Calculated properties

Calculations on trigonal ZrAs2O6F2 (P-3m1) (-2.4% uniaxial strain along [0001]) with HSE06+D3 yield a lattice parameter along the a axis of 5.693 Å, a lattice constant c of 5.949 Å, a ρ of 3.729 g/cm3, a mean NN distance of 1.700 Å, a shortest bond length from As to its first coordination sphere of 1.653 Å and a d_max from As to its first coordination shell of 1.705 Å.